Simulation summary

- Ba2AgP (space group R3m, no. 160): r²SCAN+rVV10 shifted to the HSE06 gap calculated offset of the absorption onset above the band gap 0.28 eV, lowest photon energy with direct absorption coefficient α_dir ≥ 10 μm⁻¹ 1.59 eV, optical absorption coefficient for vertical transitions at a wavelength of 589 nm 19 per μm, ideal solar conversion efficiency of a 0.5 micron thick PV cell without phonon-assisted absorption 24.7 %
- K3Ca2NpSe6 (space group C2/m, no. 12): r²SCAN+rVV10 shifted to the HSE06 gap calculated offset of the absorption onset above the band gap 0.37 eV, lowest photon energy with direct absorption coefficient α_dir ≥ 10 μm⁻¹ 2.05 eV, optical absorption coefficient for vertical transitions at a wavelength of 589 nm 12 per μm, ideal solar conversion efficiency of a 0.5 micron thick PV cell without phonon-assisted absorption 21.8 %
- Ag2PdBr8 (space group C2/m, no. 12): r²SCAN+rVV10 shifted to the HSE06 gap calculated offset of the absorption onset above the band gap 0.20 eV, lowest photon energy with direct absorption coefficient α_dir ≥ 10 μm⁻¹ 2.15 eV, optical absorption coefficient for vertical transitions at a wavelength of 589 nm 7.3 per μm, ideal solar conversion efficiency of a 0.5 micron thick PV cell without phonon-assisted absorption 26.4 %
- CeNCl (space group P4/nmm): r²SCAN shifted to the HSE06 gap calculated offset of the absorption onset above the band gap 0.12 eV, lowest photon energy with direct absorption coefficient α_dir ≥ 10 μm⁻¹ 2.63 eV, optical absorption coefficient for vertical transitions at a wavelength of 589 nm 0.00 per μm, ideal solar conversion efficiency of a 0.5 micron thick PV cell without phonon-assisted absorption 10.2 %
- Pb2Bi2O7 (space group Cm): r²SCAN shifted to the HSE06 gap calculated offset of the absorption onset above the band gap 0.27 eV, lowest photon energy with direct absorption coefficient α_dir ≥ 10 μm⁻¹ 2.83 eV, optical absorption coefficient for vertical transitions at a wavelength of 589 nm 1.3 per μm, ideal solar conversion efficiency of a 0.5 micron thick PV cell without phonon-assisted absorption 17.5 %
- CsNaIrCl6 (space group P312, no. 149): r²SCAN+rVV10 shifted to the HSE06 gap calculated offset of the absorption onset above the band gap 0.06 eV, lowest photon energy with direct absorption coefficient α_dir ≥ 10 μm⁻¹ 1.54 eV, optical absorption coefficient for vertical transitions at a wavelength of 589 nm 0.00 per μm, ideal solar conversion efficiency of a 0.5 micron thick PV cell without phonon-assisted absorption 21.7 %
- AgPtScO4 (space group Imma, no. 74): r²SCAN shifted to the HSE06 gap calculated offset of the absorption onset above the band gap 0.30 eV, lowest photon energy with direct absorption coefficient α_dir ≥ 10 μm⁻¹ 3.22 eV, optical absorption coefficient for vertical transitions at a wavelength of 589 nm 0.00 per μm, ideal solar conversion efficiency of a 0.5 micron thick PV cell without phonon-assisted absorption 8.9 %
- LiCe2CuO2Te2 (space group P-4m2, no. 115): r²SCAN shifted to the HSE06 gap calculated offset of the absorption onset above the band gap 0.21 eV, lowest photon energy with direct absorption coefficient α_dir ≥ 10 μm⁻¹ 3.46 eV, optical absorption coefficient for vertical transitions at a wavelength of 589 nm 0.00 per μm, ideal solar conversion efficiency of a 0.5 micron thick PV cell without phonon-assisted absorption 6.4 %
- Cs3TlTe4 (space group Immm, no. 71): r²SCAN+rVV10 shifted to the HSE06 gap calculated offset of the absorption onset above the band gap 0.20 eV, lowest photon energy with direct absorption coefficient α_dir ≥ 10 μm⁻¹ 1.90 eV, ideal solar conversion efficiency of a 0.5 micron thick PV cell without phonon-assisted absorption 16.1 %
- Ca4PSe2Br (space group P2/m, no. 10): r²SCAN+rVV10 shifted to the HSE06 gap calculated offset of the absorption onset above the band gap 0.23 eV, lowest photon energy with direct absorption coefficient α_dir ≥ 10 μm⁻¹ 3.13 eV, optical absorption coefficient for vertical transitions at a wavelength of 589 nm 1.6 per μm, ideal solar conversion efficiency of a 0.5 micron thick PV cell without phonon-assisted absorption 21.9 %
- MgGa2TeSe6 (space group C2/c, no. 15): r²SCAN+rVV10 shifted to the HSE06 gap calculated offset of the absorption onset above the band gap 0.13 eV, lowest photon energy with direct absorption coefficient α_dir ≥ 10 μm⁻¹ 1.90 eV, optical absorption coefficient for vertical transitions at a wavelength of 589 nm 12 per μm, ideal solar conversion efficiency of a 0.5 micron thick PV cell without phonon-assisted absorption 27.4 %
- BaCuScTeS2 (space group Cmcm): r²SCAN+rVV10 shifted to the HSE06 gap calculated offset of the absorption onset above the band gap 1.17 eV, lowest photon energy with direct absorption coefficient α_dir ≥ 10 μm⁻¹ 2.55 eV, optical absorption coefficient for vertical transitions at a wavelength of 589 nm 0.70 per μm, ideal solar conversion efficiency of a 0.5 micron thick PV cell without phonon-assisted absorption 15.8 %
- Na2AcScTe4 (space group P2/m, no. 10): r²SCAN shifted to the HSE06 gap with spin–orbit coupling calculated offset of the absorption onset above the band gap 0.59 eV, lowest photon energy with direct absorption coefficient α_dir ≥ 10 μm⁻¹ 2.37 eV, optical absorption coefficient for vertical transitions at a wavelength of 589 nm 0.80 per μm, ideal solar conversion efficiency of a 0.5 micron thick PV cell without phonon-assisted absorption 17.2 %
- Cs2HoTmSe4 (space group P2/m, no. 10): r²SCAN+rVV10 shifted to the HSE06 gap (remark: 4f levels left out) calculated offset of the absorption onset above the band gap 0.77 eV, lowest photon energy with direct absorption coefficient α_dir ≥ 10 μm⁻¹ 3.43 eV, optical absorption coefficient for vertical transitions at a wavelength of 589 nm 0.00 per μm, ideal solar conversion efficiency of a 0.5 micron thick PV cell without phonon-assisted absorption 1.6 %
- Au4AtCl3 (space group Cmm2, no. 35): r²SCAN+rVV10 shifted to the HSE06 gap calculated offset of the absorption onset above the band gap 0.67 eV, lowest photon energy with direct absorption coefficient α_dir ≥ 10 μm⁻¹ 3.29 eV, optical absorption coefficient for vertical transitions at a wavelength of 589 nm 0.026 per μm, ideal solar conversion efficiency of a 0.5 micron thick PV cell without phonon-assisted absorption 8.9 %
- SrPbSe2 (space group P4/mmm): r²SCAN shifted to the HSE06 gap with spin–orbit coupling calculated offset of the absorption onset above the band gap 0.13 eV, lowest photon energy with direct absorption coefficient α_dir ≥ 10 μm⁻¹ 1.56 eV, optical absorption coefficient for vertical transitions at a wavelength of 589 nm 26 per μm, ideal solar conversion efficiency of a 0.5 micron thick PV cell without phonon-assisted absorption 13.6 %
- MgCo4(P2O7)4 (space group P1, no. 1): r²SCAN+U shifted to the HSE06 gap calculated offset of the absorption onset above the band gap 0.08 eV, lowest photon energy with direct absorption coefficient α_dir ≥ 10 μm⁻¹ 0.59 eV, optical absorption coefficient for vertical transitions at a wavelength of 589 nm 9.0 per μm, ideal solar conversion efficiency of a 0.5 micron thick PV cell without phonon-assisted absorption 13.7 %
- Li3LaAs2 (space group P-3m1, no. 164): r²SCAN shifted to the HSE06 gap calculated offset of the absorption onset above the band gap 0.52 eV, lowest photon energy with direct absorption coefficient α_dir ≥ 10 μm⁻¹ 1.65 eV, optical absorption coefficient for vertical transitions at a wavelength of 589 nm 21 per μm, ideal solar conversion efficiency of a 0.5 micron thick PV cell without phonon-assisted absorption 17.3 %
- tribarium diantimonide (Ba3Sb2) (space group R-3c, no. 167): r²SCAN+rVV10 shifted to the HSE06 gap calculated offset of the absorption onset above the band gap 0.16 eV, lowest photon energy with direct absorption coefficient α_dir ≥ 10 μm⁻¹ 2.02 eV, optical absorption coefficient for vertical transitions at a wavelength of 589 nm 19 per μm, ideal solar conversion efficiency of a 0.5 micron thick PV cell without phonon-assisted absorption 25.5 %
- PuOCl2 (space group Immm, no. 71): r²SCAN+rVV10 shifted to the HSE06 gap calculated offset of the absorption onset above the band gap 0.96 eV, lowest photon energy with direct absorption coefficient α_dir ≥ 10 μm⁻¹ 3.24 eV, optical absorption coefficient for vertical transitions at a wavelength of 589 nm 0.00 per μm, ideal solar conversion efficiency of a 0.5 micron thick PV cell without phonon-assisted absorption 2.6 %
- Li2ScNpTe4 (space group P2/m, no. 10): r²SCAN+rVV10 shifted to the HSE06 gap calculated offset of the absorption onset above the band gap 0.08 eV, lowest photon energy with direct absorption coefficient α_dir ≥ 10 μm⁻¹ 1.74 eV, optical absorption coefficient for vertical transitions at a wavelength of 589 nm 17 per μm, ideal solar conversion efficiency of a 0.5 micron thick PV cell without phonon-assisted absorption 25.4 %
- BaSiAs2 (space group C2/c, no. 15): r²SCAN+rVV10 shifted to the HSE06 gap calculated offset of the absorption onset above the band gap 0.71 eV, lowest photon energy with direct absorption coefficient α_dir ≥ 10 μm⁻¹ 2.50 eV, optical absorption coefficient for vertical transitions at a wavelength of 589 nm 1.4 per μm, ideal solar conversion efficiency of a 0.5 micron thick PV cell without phonon-assisted absorption 16.4 %
- ScVNi2Sn2 (space group Pmn21, no. 31): r²SCAN shifted to the HSE06 gap calculated offset of the absorption onset above the band gap 0.42 eV, lowest photon energy with direct absorption coefficient α_dir ≥ 10 μm⁻¹ 1.14 eV, optical absorption coefficient for vertical transitions at a wavelength of 589 nm 67 per μm, ideal solar conversion efficiency of a 0.5 micron thick PV cell without phonon-assisted absorption 13.2 %
- Ba2CdS2I2 (space group I4/mmm): r²SCAN+rVV10 shifted to the HSE06 gap calculated offset of the absorption onset above the band gap 1.86 eV, lowest photon energy with direct absorption coefficient α_dir ≥ 10 μm⁻¹ 4.24 eV, optical absorption coefficient for vertical transitions at a wavelength of 589 nm 0.00 per μm, ideal solar conversion efficiency of a 0.5 micron thick PV cell without phonon-assisted absorption 1.6 %